We ran hybrid DFT (HSE06) on AlWSeS3 (space group No. 38) and found that its unit cell volume is 237.0 Å³, its number of atoms in the cell is 12 and its volume per atom is 19.75 Å³.
We ran rev-vdW-DF2 on 1T-NbSe2 (space group P-3m1) and found that its volume of the conventional unit cell is 64.74 Å³ and its number of atoms in the cell is 3.
When stannite SnZnCu2S4 is calculated with SevenNet-0 (machine-learned potential), the unit cell volume (16 atoms) is 325.8 Å³ and the volume per atom is 20.36 Å³.
When Ca2ScBiO6 (space group Fm-3m) is calculated with HSEsol, the unit-cell volume is 529.8 Å³, the number of atoms in the cell is 40 and the volume per atom is 13.24 Å³.
When TiAuAgLi2S4 (space group No. 23) is calculated with DFT-PBEsol, the conventional cell volume is 361.2 Å³, the number of formula units Z is 2 and the volume per atom is 20.07 Å³.
We ran DFT-PBEsol on InAlCu4Sc6 (space group No. 139) and found that its cell volume (24 atoms) is 426.1 Å³.
When ZnAgCuSiSTe3 (space group No. 1) is calculated with PET-MAD-S 1.6 (machine-learned potential), the cell volume is 205.9 Å³ and the number of formula units Z is 1.
We ran r2SCAN+SOC on Au4Ca2Ba2As3P (space group No. 8) and found that its unit cell volume is 582.4 Å³, its number of atoms in the cell is 24 and its volume per atom is 24.27 Å³.
When Ga2ZnCuSr (space group No. 119) is calculated with PET-OMAD-S (machine-learned potential), the cell volume V is 190.4 Å³ and the number of atoms in the cell is 10.
We ran DFT (r2SCAN) on SnPd2Ca (space group No. 225) and found that its volume of the unit cell is 303.8 Å³, its number of atoms in the cell is 16 and its volume per atom is 18.99 Å³.
We ran DFT (LDA) on Ti3Zr3Ge2Si (space group No. 189) and found that its cell volume V (9 atoms) is 153.3 Å³.
When La4GePTe2 (space group No. 10) is calculated with DFT (r2SCAN), the unit cell volume is 255.2 Å³, the number of formula units Z is 1 and the volume per atom is 31.90 Å³.
We ran DFT (LDA) on SnGe (space group No. 12) and found that its volume of the unit cell is 180.5 Å³ and its number of formula units Z is 4.
We ran DFT (r2SCAN) on BeLiP (space group No. 166) and found that its unit cell volume (hexagonal axes) is 239.5 Å³ and its number of atoms in the cell is 18.
When Bi2Sn2Hg (space group No. 139) is calculated with r2SCAN+rVV10, the unit cell volume is 349.4 Å³ and the number of formula units Z is 2.
When Ga2SbBi (space group No. 115) is calculated with r2SCAN+rVV10, the unit-cell volume (4 atoms) is 120.4 Å³ and the volume per atom is 30.10 Å³.
When AlGa2InHg2S8 (space group No. 12) is calculated with HSE06+D3, the unit cell volume is 561.1 Å³ and the number of atoms in the cell is 28.
We ran DFT (r2SCAN) on BiZr2S (space group No. 166) and found that its unit cell volume (hexagonal axes, Z = 3) is 261.7 Å³.
When HoLa2O4Cl (space group P4/mmm) is calculated with hybrid DFT (HSE06), the cell volume (Z = 1) is 147.3 Å³.
We ran DFT-PBEsol on NiCoPd2Ca2P4 (space group No. 21) and found that its conventional cell volume is 300.3 Å³ and its number of atoms in the cell is 20.
When GeSb2Se4 (space group No. 160) is calculated with rev-vdW-DF2, the conventional cell volume (hexagonal axes, Z = 3) is 545.4 Å³ and the volume per atom is 25.97 Å³.
We ran PET-OMAD-S (machine-learned potential) on Au3CuSn4 (space group C2/m) and found that its volume of the conventional unit cell is 342.9 Å³, its number of formula units Z is 2 and its volume per atom is 21.43 Å³.
We ran PET-OMAD-S (machine-learned potential) on MgTaCu2 (space group Fm-3m) and found that its cell volume is 230.7 Å³ and its number of atoms in the cell is 16.
We ran Stillinger-Weber (force field) on Hg2CdTe3 (space group No. 119) and found that its volume of the unit cell (Z = 2) is 405.5 Å³.
When TaS3 (space group No. 2) is calculated with r2SCAN+rVV10, the cell volume V (16 atoms) is 303.8 Å³.
We ran DFT-PBEsol on Ni2Ge (space group P4/nmm) and found that its cell volume V is 71.89 Å³ and its number of atoms in the cell is 6.
We ran DFT (r2SCAN) on Zr6Th2SrN9 (space group No. 12) and found that its unit cell volume (Z = 2) is 487.8 Å³.
When RhIr2V (space group No. 123) is calculated with r2SCAN+SOC, the unit cell volume (4 atoms) is 54.77 Å³.
We ran DFT (r2SCAN) on ZnHgTe2 (space group No. 115) and found that its cell volume V is 127.4 Å³ and its number of formula units Z is 1.
When RuHf16Mg15N32 (space group No. 115) is calculated with r2SCANh, the cell volume (64 atoms) is 706.6 Å³.
When ScBiO3 (space group No. 140) is calculated with MACE-MPA-0 (machine-learned potential), the unit cell volume is 268.3 Å³, the number of formula units Z is 4 and the volume per atom is 13.42 Å³.
We ran PET-MAD-S 1.6 (machine-learned potential) on AlCa2NS2 (space group No. 36) and found that its volume of the conventional unit cell is 508.1 Å³ and its number of formula units Z is 4.